First-principles data

Li6CuB4O10 [P-1] (at 300 K) was studied in r²SCAN, where its cubic forces at classical thermal displacements percent of harmonic equals 15, its four phonon percent of heat carrying phonons scattering equals 27 and its tunnelling percent of conductivity equals 16.
ZnTiSb(PO$_{4}$)$_{3}$ [R3c] was studied in r²SCAN shifted to the HSE06 gap, where its refractive index at long wavelengths equals 1.94, its electronic permittivity equals 3.76, its refractive index at 589 nm equals 2.07, its birefringence at long wavelengths equals 0.060, its birefringence at 589 nm equals 0.226 and its onset of direct absorption at 1 per μm equals 2.41 eV.
Within r²SCAN with HSE06's shift, amorphous ZnO-SiO$_{2}$-B$_{2}$O$_{3}$ (38.2 mol% SiO$_{2}$ and 15.6 mol% B$_{2}$O$_{3}$, balance ZnO) (remark: a learned potential made the glass) is found to have a theoretical Tauc gap of 4.535 eV and a refractive index at 633 nm of 1.623.
C8H16Cl2CuHg2N8 [P-1] was studied in r²SCAN+rVV10, where its formation energy equals -0.11 eV per atom.
Within r²SCAN, RuSi$_{3}$B$_{4}$C$_{3}$ [P3m1] (remark: the magnetic order is undecided) is found to have a largest atomic moment of 0.25 μB, a magnetisation of 0.04 T, a size of the spin polarisation at Fermi level of 14 % and a lead of parallel spins over the best other order of -1 meV per magnetic atom.
Within r²SCAN+DMFT at 600 K, ZnMnN$_{2}$ [P1] (double counting: following, bands: r2scan, kelvin: 600) is found to have a magnetic ions' share of the states at the poorer edge of the gap by DMFT, taken as 0 if there is no gap or a wide band sets it of 0.00 %.
Within r²SCAN, Ba$_{3}$Cu$_{2}$O$_{5}$ [P$\bar{1}$] is found to have a net magnetic moment of 0.00 μB per atom.
SrAuP [P$\bar{6}$m2] was studied in r²SCAN, where its formation energy equals -1.04 eV per atom.
Pt$_{2}$VAl [P4/mmm] was studied in r²SCAN, where its mean spins with what they induce (V) equals 2.08 μB.
Within r²SCAN, the (100) ErAu surface [Pm$\bar{3}$m] (Au termination above Er) is found to have a work function of 4.43 eV.
Within r²SCAN, AgMgF$_{6}$ [P$\bar{3}$1c] is found to have a bulk over shear modulus of 1.67, a longitudinal sound speed of 4.41 km/s, a transverse sound speed of 2.54 km/s, a mean sound speed of 2.82 km/s, a Debye temperature of 365 K and a minimum lattice thermal conductivity of 1.0 W/(m K).
S vacancy in Ge2P2S6 [Pc] (site 2a at 0.97 0.23 0.55) was studied in r²SCAN+rVV10 with HSE06 band edges (remark: further charges may be stable), where its zero phonon line (hole capture at charge -1) equals 2.33 eV, its relaxation energy (hole capture at charge -1) equals 0.45 eV, its mean phonon energy (hole capture at charge -1) equals 30 meV, its lower bound on the Huang Rhys factor (hole capture at charge -1) equals 14.9, its classical barrier to nonradiative capture (hole capture at charge -1) equals 1.99 eV and its emission peak if radiative (hole capture at charge -1) equals 1.89 eV.
Within r²SCAN and r²SCAN+rVV10, CdZn$_{2}$Te$_{3}$ [Cc] (remark: signs depend on the cell's orientation) is found to have an electrons' part of the Pockels coefficient (r33) of -4.46 pm/V, an electrons' part of the Pockels coefficient (r11) of 3.22 pm/V, an electrons' part of the Pockels coefficient (r62) of -3.20 pm/V, an electrons' part of the Pockels coefficient (r21) of -3.18 pm/V, an electrons' part of the Pockels coefficient (r23) of 2.25 pm/V and an electrons' part of the Pockels coefficient (r42) of 2.28 pm/V.
Within r²SCAN, LaRhPtGa$_{2}$ [P4/nmm] is found to have a permittivity at 633 nm (ε1) of -2.5 and a permittivity at 633 nm (ε2) of 16.
Fe$_{4}$AuGeC$_{2}$ [P$\bar{6}$m2] was studied in SevenNet-0 (machine-learned potential), where its formation energy equals -0.02 eV per atom.
Within r²SCAN, cubic TbRh3C [Pm-3m, no. 221] is found to have a mean Bader charge (Tb) of 1.61 e, a mean Bader charge (Rh) of -0.27 e and a mean Bader charge (C) of -0.79 e.
Ta$_{3}$NbW$_{2}$Mo$_{2}$ [I4mm] was studied in LDA (remark: doubtful: it includes the strain energy of another functional's geometry), where its energy of mixing from Ta2WMo and Nb2WMo in the P4/mmm structure equals -0.477 meV/atom.
K$_{2}$LiScBr$_{6}$ [I4/m] was studied in HSE06, where its theoretical band gap equals 4.47 eV.
CaRhIn$_{2}$ [Cmcm] was studied in SevenNet-l3i5 (machine-learned potential) (remark: without LO-TO splitting), where its highest zone-center phonon frequency equals 164 cm⁻¹.
Within r²SCAN, BaHfP$_{2}$ [R$\bar{3}$m] is found to have a volume of 24.6 Å³ per atom.
Gd/InGaAs$_{2}$(001) was studied in r²SCAN with HSE06 band edges (remark: this method failed a lab check: a barrier's change between two contacts on one III–V crystal; this method failed a lab check: a barrier's change between two nitrides or other such compounds on Si or Ge; 4f levels left out), where its electron barrier equals -0.278 eV and its hole barrier equals 0.797 eV.
Within r²SCAN with HSE06 band edges, ScIr$_{2}$/Si(001) (remark: this method failed its lab check) is found to have an electron barrier of 0.56 eV and a hole barrier of 0.56 eV.
Ca2Pd3O8 [C2/m] was studied in r²SCAN, where its mean phonon frequency (Ca) equals 224 cm-1, its mean phonon frequency (Pd) equals 265 cm-1 and its mean phonon frequency (O) equals 459 cm-1.
Within PET-OMat-S (machine-learned potential), Al$_{3}$B$_{3}$N$_{3}$P$_{2}$As [P1] is found to have a bulk modulus of 136 GPa.
Within r²SCAN, LaBiO$_{2}$S [P3m1] is found to have a volume of 19.2 Å³ per atom.
Within PBEsol, In$_{2}$Bi$_{3}$Sb [P$\bar{6}$m2] (remark: doubtful: the k-mesh, or the interpolation on it, may be too coarse) is found to have a volume of 29.1 Å³ per atom.
Within HSE06, AgSn2BrCl4 [C2/m] is found to have a theoretical band gap of 3.31 eV.
Within mBEEF, the (100) Pt$_{4}$In surface [I4/m] (6.3 Å thick layer) is found to have a work function of 5.16 eV.
Cu$_{6}$TaNbS$_{8}$ [P$\bar{4}$m2] was studied in r²SCAN, where its rms displacement at 298 K (S, c) equals 0.098 Å and its rms displacement at 298 K (S, perpendicular to c) equals 0.099 Å.
Within r²SCAN+rVV10, trigonal BaMg$_{2}$P$_{2}$(0001) on trigonal BaMg$_{2}$As$_{2}$(0001), fit 3 is found to have a work of separation of 1.73 J/m², a shortest distance across of 2.61 Å and an interface dipole of -0.0652 eV.
YAP (YAlO$_{3}$) (+2.4% uniaxial deformation along [100]) was studied in r²SCAN+D3(BJ), where its static dielectric constant equals 16.3. When unstrained YAlO3 (orthorhombic, Pnma) is measured, the static permittivity is 16 (at 1 MHz).
Within r²SCAN+U, KFe2Mo2O10H3 [C2/m] is found to have an electrons per atom (filled shells, O 2p) of 4.9, a band centre from the valence band top (filled shells, O 2p) of -4.24 eV, an electrons per atom (filled shells, H 1s) of 0.3 and a band centre from the valence band top (filled shells, H 1s) of -7.89 eV.